Calculated properties

formula, space group, functional, result
tantalum vanadium nitride TaVN, "P31m, trigonal", MACE-MPA-0 (machine-learned potential), elastic stiffness constant C44 86.53 GPa; Hill-averaged Poisson ratio 0.341; longitudinal sound speed in the polycrystalline material 5.737 km s⁻¹; transverse wave speed c_T in a polycrystalline solid 2.821 km s⁻¹; θ_D from the mean sound velocity 410.3 K
Co4CuAl5, P4/mmm, MACE-MPA-0 (machine-learned potential), elastic stiffness constant C44 121.7 GPa; Hill-averaged Poisson ratio 0.274; longitudinal sound speed in the polycrystalline material 7.024 km s⁻¹; transverse wave speed c_T in a polycrystalline solid 3.922 km s⁻¹; θ_D from the mean sound velocity 570.3 K
Ti5Ru3, Im-3m, PBEsol, elastic stiffness constant C44 53.65 GPa; largest on-site spin moment 0.147 μ_B; Hill-averaged Poisson ratio 0.341; longitudinal sound speed in the polycrystalline material 6.106 km s⁻¹; transverse wave speed c_T in a polycrystalline solid 2.997 km s⁻¹; θ_D from the mean sound velocity 410.9 K
LiBiSSe, "R3m, rhombohedral", PET-OMAD-S (machine-learned potential), elastic stiffness constant C44 21.45 GPa; Hill-averaged Poisson ratio 0.262; longitudinal sound speed in the polycrystalline material 3.431 km s⁻¹; transverse wave speed c_T in a polycrystalline solid 1.949 km s⁻¹; θ_D from the mean sound velocity 230.1 K